When CoNi2 in I4/mmm, No. 139 (biaxially strained by +1% in the (001) plane, cell otherwise fixed) is calculated with EAM (force field), the strain energy per atom is 2.582 meV per atom and the average in-plane normal stress (+ tensile, − compressive) is 3.491 GPa.

We ran LDA on Ga4SbAs3 in Cm, No. 8 ([001] axis strained uniaxially by +3%) and found that its strain energy per atom is 7.009 meV per atom and its uniaxial stress (tension positive) is 3.130 GPa.

When chalcopyrite CuBSe2 (+0.5% equibiaxial strain in (001)) is calculated with rVV10, the strain energy per atom is 0.319 meV per atom and the average in-plane normal stress (+ tensile, − compressive) is 0.595 GPa.

When InGaS2Se in Cm, No. 8 (+0.75% equibiaxial strain in (001)) is calculated with MACE-MPA-0 (machine-learned potential), the strain energy per atom is 0.489 meV per atom and the average in-plane normal stress (+ tensile, − compressive) is 0.395 GPa.

When zinc-blende CdTe in F-43m (+3% uniaxial strain along [110]) is calculated with PBEsol, the strain energy per atom is 3.685 meV per atom and the uniaxial stress (tension positive) is 1.151 GPa.

When PdPtCu2O4 in P2/m, No. 10 ([001] axis strained uniaxially by -3%) is calculated with r²SCAN (remark: doubtful), the strain energy per atom is 6.937 meV per atom.

When rutile SnO2 in P42/mnm, No. 136 ([110] axis strained by +1.6%, remaining dimensions unchanged) is calculated with PET-MAD-S 1.6 (machine-learned potential), the strain energy per atom is 3.730 meV per atom and the uniaxial stress (tension positive) is 6.056 GPa.

When Mg3ZnO4 in C2/m, No. 12 (biaxially strained by +1.5% in the (100) plane, cell otherwise fixed) is calculated with r²SCAN, the strain energy per atom is 5.412 meV per atom and the average in-plane normal stress (+ tensile, − compressive) is 6.240 GPa.